Crystal  Symmetry  System  Functional  Remark  Result
X2-yttrium orthosilicate  -  native yttrium interstitial  r2SCAN with HSE06 band edges  further charges may be stable  transition level above valence band (+3/+2) 4.83 eV; transition level below conduction band (+3/+2) 1.67 eV; transition level above valence band (+2/+1) 5.17 eV; transition level below conduction band (+2/+1) 1.34 eV
CdZnSe2  R3m, rhombohedral  substitutional aluminum on the zinc site  r2SCAN+rVV10 with HSE06 band edges  -  transition level above valence band (+1/0) 1.71 eV; transition level below conduction band (+1/0) 0.02 eV